Calculated properties

r2SCAN predicts that Ba5Mg4Zn (space group P4/mmm) has an electric field gradient V_zz at Zn of -0.04 ×10²¹ V/m², an EFG asymmetry parameter η at the Zn site of 0.00, a modulus of the zinc nuclear quadrupole coupling e²Qq/h of 0.120 MHz and a highest-frequency Zn NQR line of 0.036 MHz.
r2SCAN+rVV10 gives LiTl2NbS4 (space group Fddd, No. 70) an electric field gradient V_zz at Li of 0.039 ×10²¹ V/m², an EFG asymmetry parameter η at the Li site of 0.95, a modulus of the lithium nuclear quadrupole coupling e²Qq/h of 0.038 MHz, a highest-frequency Li NQR line of 0.022 MHz, an electric field gradient V_zz at Tl of -5.84 ×10²¹ V/m² and an EFG asymmetry parameter η at the Tl site of 0.38.
r2SCAN gives Sc6CoP2 (space group P-62m, No. 189) an electric field gradient V_zz at Co of 3.90 ×10²¹ V/m², an EFG asymmetry parameter η at the Co site of 0.00, a modulus of the cobalt nuclear quadrupole coupling e²Qq/h of 39.6 MHz, a highest-frequency Co NQR line of 8.49 MHz, an electric field gradient V_zz at P of -0.09 ×10²¹ V/m² and an EFG asymmetry parameter η at the P site of 0.00.
r2SCAN gives Zr2TaC3 (space group Pnma, No. 62) an electric field gradient V_zz at Ta of 8.09 ×10²¹ V/m², an EFG asymmetry parameter η at the Ta site of 0.74, a modulus of the tantalum nuclear quadrupole coupling e²Qq/h of 620 MHz and a highest-frequency Ta NQR line of 125 MHz.
r2SCAN predicts that Y3NiCu3 (space group C2/m, No. 12) has an electric field gradient V_zz at Ni of -4.14 ×10²¹ V/m², an EFG asymmetry parameter η at the Ni site of 0.72, a modulus of the nickel nuclear quadrupole coupling e²Qq/h of 16.2 MHz and a highest-frequency Ni NQR line of 8.79 MHz.
r2SCAN predicts that NiRhIrPt (space group P4mm, No. 99) has an electric field gradient V_zz at Ni of 2.50 ×10²¹ V/m², an EFG asymmetry parameter η at the Ni site of 0.00, a modulus of the nickel nuclear quadrupole coupling e²Qq/h of 9.79 MHz, a highest-frequency Ni NQR line of 4.90 MHz, an electric field gradient V_zz at Rh of -0.93 ×10²¹ V/m² and an EFG asymmetry parameter η at the Rh site of 0.00.
r2SCAN+rVV10 gives LaAuTeS (space group Pbcm, No. 57) an electric field gradient V_zz at S of 4.50 ×10²¹ V/m², an EFG asymmetry parameter η at the S site of 0.16, a modulus of the sulfur nuclear quadrupole coupling e²Qq/h of 7.55 MHz and a highest-frequency S NQR line of 3.79 MHz.
r2SCAN predicts that Y2Ni3Zn (space group P63/mmc, No. 194) has an electric field gradient V_zz at Y of 0.49 ×10²¹ V/m², an EFG asymmetry parameter η at the Y site of 0.00, an electric field gradient V_zz at Ni of -2.48 ×10²¹ V/m², an EFG asymmetry parameter η at the Ni site of 0.07, a modulus of the nickel nuclear quadrupole coupling e²Qq/h of 9.70 MHz and a highest-frequency Ni NQR line of 4.85 MHz.